Computed values

Crystal; Symmetry; Method; Remark; Result
Mn3N2; I4/mmm; PET-OMat-S (machine-learned potential); not the ground state; "conventional cell volume 96.99 Å³; number of formula units Z 2"
Ca4TiN4; P-1; r2SCAN meta-GGA; -; "conventional cell volume (Z = 2) 282.1 Å³; volume per atom 15.67 Å³"
NiAs-type PtSb; -; DFT (PBEsol); -; "conventional cell volume 82.25 Å³; number of formula units Z 2"
HfNbBi; C2/m; r2SCAN meta-GGA; -; "conventional cell volume 283.0 Å³; number of atoms in the cell 12"
CdTaNO2; P4mm; WC; -; "conventional cell volume 64.69 Å³; number of formula units Z 1"
Ba4PdCuZn2; P-6m2; r²SCAN+rVV10; -; conventional cell volume (Z = 1) 292.0 Å³
Sn2OF5; C2/m; DFT (PBEsol); -; "conventional cell volume 460.3 Å³; number of atoms in the cell 32"
Ta5NbN6; Cm; r2SCAN meta-GGA; -; conventional cell volume (24 atoms) 273.2 Å³